First-principles data

* MoBC in P-6m2: DFT (r2SCAN) (remark: doubtful: it relaxed to a cell whose proportions differ from the given one's by over 8%) unit cell volume (3 atoms) 26.88 Å³